full-Heusler Ga2IrLi
functional: PBEsol
volume of the unit cell (16 atoms): 217.5 Å³

PdRhHf2 in #12
functional: r²SCAN
volume of the unit cell (16 atoms): 289.1 Å³
volume per atom: 18.07 Å³

CdGe2O2Cl2 in C2/m
functional: rev-vdW-DF2
volume of the unit cell: 270.8 Å³
number of atoms in the cell: 14

Pt4MoTi in #47
functional: PBEsol
volume of the unit cell: 89.33 Å³
number of atoms in the cell: 6